Simulation summary

compound; space group; functional; remark; longitudinal sound speed [km/s]; transverse sound speed [km/s]; mean sound speed [km/s]; Debye temperature [K]; minimum lattice thermal conductivity [W/(m K)]
Sr₂Cu₄SnSb₃; P4̄m2; r²SCAN; metallic, and in good metals electrons carry most of the heat; 3.84; 1.92; 2.15; 228; 0.54
La₂PdGa₃; Fmmm; r²SCAN; metallic, and in good metals electrons carry most of the heat; 3.74; 1.70; 1.92; 200; 0.48